{"formula": "Ca2Ni12P7(11-20) surface", "sg": "No. 174", "case": "top layer Ni, then CaP (out of Ca2P), Ni and NiP", "xc": "DFT (r2SCAN)", "work function [eV]": 3.9}